* C15 KBi2: r2SCAN unit cell volume 863.8 Å³, number of atoms in the cell 24, volume per atom 35.99 Å³
* CdHgSTe in R3m: MACE-MPA-0 (machine-learned potential) volume of the conventional unit cell (hexagonal axes) 382.6 Å³, number of formula units Z 3